| formula | symmetry | functional | result |
|---|---|---|---|
| trigonal SnGe11 | P3m1 | PET-MAD-S 1.6 (machine-learned potential) | conventional cell volume (12 atoms) 288.7 Å³ |
| ErAu | Pm-3m | RPBE | cell volume (Z = 1) 46.84 Å³ |
| tetragonal PtCoGeSi | P4mm | rSCAN | cell volume 54.32 Å³; number of atoms in the cell 4 |
| ScGaAl2N4 | P-42m | WC | unit cell volume 93.80 Å³; number of formula units Z 1 |